| formula | symmetry | method | result |
|---|---|---|---|
| HgIn2GeP4 | I-42m, No. 121 | DFT-HSE06 | volume of the conventional unit cell 384.0 Å³; number of formula units Z 2 |
| Hf6NiPd | Pm-3, No. 200 | DFT-r2SCAN | volume of the conventional unit cell 154.1 Å³; number of formula units Z 1 |
| SrPb2NpO6 | R3, No. 146 | r2SCAN+U | volume of the conventional unit cell (hexagonal axes) 501.3 Å³; number of atoms in the cell 30 |
| Pm15BiSe8O48 | P1, No. 1 | DFT-r2SCAN | volume of the conventional unit cell (Z = 1) 937.4 Å³ |
| Li2YPuF8 | I-4 | DFT-r2SCAN | volume of the conventional unit cell 301.2 Å³; number of atoms in the cell 24 |
| Mg8Cd15SnSe16S8 | P1, No. 1 | HSEsol | volume of the conventional unit cell 1260 Å³; number of atoms in the cell 48 |
| Ba2Cd3AuGe4 | C222, No. 21 | DFT (LDA) | volume of the conventional unit cell (Z = 2) 454.2 Å³; volume per atom 22.71 Å³ |
| ScZr3N4 | Pm-3m, No. 221 | DFT-r2SCAN | volume of the conventional unit cell 95.04 Å³; number of atoms in the cell 8 |
| sulfur dioxide | Aea2, No. 41 | r2SCAN+rVV10 | volume of the conventional unit cell (Z = 4) 203.5 Å³; volume per atom 16.96 Å³ |
| YNi4In | F-43m, No. 216 | SevenNet-0 (machine-learned potential) | volume of the conventional unit cell (24 atoms) 351.3 Å³ |
| Cu8AuGa7O16 | P1 | DFT-r2SCAN | volume of the conventional unit cell 399.0 Å³; number of formula units Z 1; volume per atom 12.47 Å³ |
| Ba2RhPd | P63/mmc | rev-vdW-DF2 | volume of the conventional unit cell 287.1 Å³; number of formula units Z 2 |